Mn<sub>3</sub>Fe<sub>9</sub>Co<sub>2</sub>Ni [Cm, #8] by DFT-PBEsol (remark: doubtful) -> unit cell volume 304.3 Å³, number of formula units Z 2, volume per atom 10.14 Å³
NbWS<sub>3</sub>Se [P3m1, #156] by rev-vdW-DF2 -> volume of the unit cell (Z = 1) 115.3 Å³
LuPb<sub>2</sub>AsO<sub>6</sub> [P4/mmm, #123] by DFT-PBEsol -> volume of the conventional unit cell 133.7 Å³, number of formula units Z 1
ScSb<sub>3</sub>Se<sub>6</sub> [R-3m, #166] by r²SCAN+rVV10 -> unit cell volume (hexagonal axes) 1596 Å³, number of formula units Z 6
FeGeS [Pmn2<sub>1</sub>, #31] by DFT-r2SCAN -> unit cell volume 84.24 Å³, number of formula units Z 2
MnGa<sub>4</sub> [Im-3m, #229] by MACE-MPA-0 (machine-learned potential) -> volume of the conventional unit cell (10 atoms) 179.0 Å³
NbMo<sub>3</sub>Se<sub>7</sub>Te [P3m1, #156] by rev-vdW-DF2 -> volume of the conventional unit cell 256.5 Å³, number of atoms in the cell 12
Sr<sub>6</sub>FeRu<sub>2</sub>O<sub>12</sub> [C2/m, #12] by r²SCAN+U -> conventional cell volume 578.8 Å³, number of atoms in the cell 42, volume per atom 13.78 Å³
LaP<sub>3</sub>N<sub>6</sub> [Pbca, #61] by DFT-r2SCAN -> cell volume (Z = 8) 1064 Å³
KNaPdS<sub>2</sub> [Cmc2<sub>1</sub>, #36] by DFT-PBEsol -> cell volume V 437.8 Å³, number of formula units Z 4
MnGa2Sn6 [P-62m] by HSE12 (remark: not the ground state) -> cell volume (9 atoms) 217.7 Å³
ordered Mg<sub>0.25</sub>Cd<sub>0.75</sub>O [P-43m, #215] by HISS -> unit-cell volume 118.5 Å³, number of atoms in the cell 8
TaTi<sub>2</sub>C<sub>3</sub> [P-6m2, #187] by DFT-PBEsol -> cell volume 129.6 Å³, number of formula units Z 2
ordered Cs<sub>0.5</sub>K<sub>2.5</sub>H<sub>2</sub>F [C2/m, #12] by PET-MAD-S 1.6 (machine-learned potential) -> cell volume 535.4 Å³, number of atoms in the cell 24, volume per atom 22.31 Å³
ordered Cs<sub>2</sub>K<sub>0.5</sub>Li<sub>0.5</sub>GaF<sub>6</sub> [R-3m, #166] by r²SCAN+rVV10 -> conventional cell volume (hexagonal axes) 1025 Å³, number of atoms in the cell 60
ordered Cd<sub>0.8</sub>Hg<sub>0.2</sub>Te<sub>0.3</sub>S<sub>0.1</sub>Se<sub>0.6</sub> [Pm, #6] by PET-OMAD-S+D3(BJ) (machine-learned potential) -> cell volume V (20 atoms) 572.7 Å³
Zr<sub>2</sub>Ni<sub>4</sub>AlSb [C2/m, #12] by DFT-PBEsol -> unit cell volume 238.7 Å³, number of formula units Z 2
Ra<sub>3</sub>OsO<sub>6</sub> [I4/m, #87] by DFT-r2SCAN -> unit-cell volume 356.2 Å³, number of formula units Z 2
K<sub>2</sub>PdH<sub>4</sub> [I4/mmm, #139] by MACE-MPA-0 (machine-learned potential) -> unit cell volume 250.8 Å³, number of atoms in the cell 14
stannite Cu<sub>2</sub>CdGeTe<sub>4</sub> by DFT-PBEsol -> cell volume 448.1 Å³, number of formula units Z 2
cuprous aluminum tetrabromide (CuAlBr<sub>4</sub>) [I-4, #82] by DFT-PBEsol -> unit cell volume 343.6 Å³, number of formula units Z 2
TaVMoRu [F-43m, #216] by SCAN -> volume of the conventional unit cell (16 atoms) 237.8 Å³
CuAu<sub>7</sub>Ag<sub>2</sub> [C2, #5] by PET-OMat-S (machine-learned potential) -> unit cell volume 346.9 Å³, number of atoms in the cell 20
HgZnTe<sub>2</sub> [P3m1, #156] by vdW-DF-cx -> unit cell volume 393.5 Å³, number of formula units Z 3